First-principles data

Formula	Method	Remark	Result
amorphous C₅₂H₁₄Si₃₄ (2.204 g/cc)	r2SCAN+rVV10	a learned potential made the glass; this method failed its lab check; its conductivities tend to be low	AF thermal conductivity at 600 K 1.07 W/m-K
amorphous (Ta₂O₅)₀.₅₅(HfO₂)₀.₄₅	r2SCAN+rVV10	a learned potential made the glass; this method failed its lab check; its conductivities tend to be low	AF thermal conductivity at 100 K 0.364 W/m-K; AF thermal conductivity at 150 K 0.490 W/m-K; AF thermal conductivity at 200 K 0.585 W/m-K; AF thermal conductivity at 250 K 0.655 W/m-K; AF thermal conductivity at 400 K 0.777 W/m-K; AF thermal conductivity at 500 K 0.817 W/m-K
amorphous (SiO₂)₀.₅₅(MgO)₀.₃₉₂(Al₂O₃)₀.₀₅₈	r2SCAN+rVV10	a learned potential made the glass; this method failed its lab check; its conductivities tend to be low	AF thermal conductivity at 100 K 0.492 W/m-K; AF thermal conductivity at 150 K 0.714 W/m-K; AF thermal conductivity at 200 K 0.869 W/m-K; AF thermal conductivity at 250 K 0.977 W/m-K; AF thermal conductivity at 400 K 1.16 W/m-K; AF thermal conductivity at 500 K 1.22 W/m-K
amorphous Si70Al22Zr8 oxynitride with 44% N	r2SCAN+rVV10	a learned potential made the glass; this method failed its lab check; its conductivities tend to be low	AF thermal conductivity at 600 K 1.39 W/m-K
amorphous Ge₇Sb₅₄Te₂₅Se₁₄ (at.%)	r2SCAN+rVV10	a learned potential made the glass; this method failed its lab check; its conductivities tend to be low	AF thermal conductivity at 600 K 0.163 W/m-K
amorphous (SiO₂)₀.₆₂₁(La₂O₃)₀.₂₄₂(ZrO₂)₀.₁₃₇	r2SCAN+rVV10	a learned potential made the glass; this method failed its lab check; its conductivities tend to be low	AF thermal conductivity at 600 K 0.735 W/m-K
amorphous La59Ti41 oxide	r2SCAN+rVV10	a learned potential made the glass; this method failed its lab check; its conductivities tend to be low	AF thermal conductivity at 600 K 0.895 W/m-K
amorphous Hf₀.₈₂Sc₀.₁₈O₁.₃N₀.₄₁	r2SCAN+rVV10	a learned potential made the glass; this method failed its lab check; its conductivities tend to be low	AF thermal conductivity at 100 K 0.402 W/m-K; AF thermal conductivity at 150 K 0.555 W/m-K; AF thermal conductivity at 200 K 0.672 W/m-K; AF thermal conductivity at 250 K 0.758 W/m-K; AF thermal conductivity at 400 K 0.897 W/m-K; AF thermal conductivity at 500 K 0.940 W/m-K
amorphous Ge₁₄Sb₂₄Te₆₂ (at.%)	r2SCAN+rVV10	a learned potential made the glass; this method failed its lab check; its conductivities tend to be low	AF thermal conductivity at 600 K 0.153 W/m-K
amorphous C₄₅H₁₅N₂₃Si₁₇ (3.127 g/cc)	r2SCAN+rVV10	a learned potential made the glass; the glass is under strong stress; the alloy has partly unmixed; this method failed its lab check; its conductivities tend to be low	AF thermal conductivity at 100 K 0.452 W/m-K; AF thermal conductivity at 150 K 0.787 W/m-K; AF thermal conductivity at 200 K 1.07 W/m-K; AF thermal conductivity at 250 K 1.31 W/m-K; AF thermal conductivity at 400 K 1.75 W/m-K; AF thermal conductivity at 500 K 1.91 W/m-K
amorphous SiO₀.₆₉N₀.₈₈	r2SCAN+rVV10	a learned potential made the glass; this method failed its lab check; its conductivities tend to be low	AF thermal conductivity at 600 K 1.56 W/m-K
amorphous Sb₄₉Te₅₁ (at.%)	r2SCAN+rVV10	a learned potential made the glass; this method failed its lab check; its conductivities tend to be low	AF thermal conductivity at 600 K 0.167 W/m-K
amorphous Si95B5 oxynitride with 5% N	r2SCAN+rVV10	a learned potential made the glass; the cells have voids; this method failed its lab check; its conductivities tend to be low	AF thermal conductivity at 600 K 1.15 W/m-K
amorphous Ge₂₃As₃₅Se₄₂ (at.%)	r2SCAN+rVV10	a learned potential made the glass; this method failed its lab check; its conductivities tend to be low	AF thermal conductivity at 100 K 0.140 W/m-K; AF thermal conductivity at 150 K 0.150 W/m-K; AF thermal conductivity at 200 K 0.154 W/m-K; AF thermal conductivity at 250 K 0.156 W/m-K; AF thermal conductivity at 400 K 0.158 W/m-K; AF thermal conductivity at 500 K 0.159 W/m-K
amorphous Hf70Zr20Al10 oxide	r2SCAN+rVV10	a learned potential made the glass; this method failed its lab check; its conductivities tend to be low	AF thermal conductivity at 100 K 0.413 W/m-K; AF thermal conductivity at 150 K 0.585 W/m-K; AF thermal conductivity at 200 K 0.717 W/m-K; AF thermal conductivity at 250 K 0.814 W/m-K; AF thermal conductivity at 400 K 0.973 W/m-K; AF thermal conductivity at 500 K 1.02 W/m-K
amorphous (ZrO₂)₀.₆₇₅(Bi₂O₃)₀.₃₂₅	r2SCAN+rVV10	a learned potential made the glass; this method failed its lab check; its conductivities tend to be low	AF thermal conductivity at 100 K 0.326 W/m-K; AF thermal conductivity at 150 K 0.453 W/m-K; AF thermal conductivity at 200 K 0.546 W/m-K; AF thermal conductivity at 250 K 0.610 W/m-K; AF thermal conductivity at 400 K 0.708 W/m-K; AF thermal conductivity at 500 K 0.737 W/m-K
amorphous Sn₁₄Ge₂₃Te₃₂Se₃₁ (at.%)	r2SCAN+rVV10	a learned potential made the glass; this method failed its lab check; its conductivities tend to be low	AF thermal conductivity at 600 K 0.151 W/m-K
amorphous Ge₃₀Sb₁₆Te₄₈Se₆ (at.%)	r2SCAN+rVV10	a learned potential made the glass; this method failed its lab check; its conductivities tend to be low	AF thermal conductivity at 600 K 0.157 W/m-K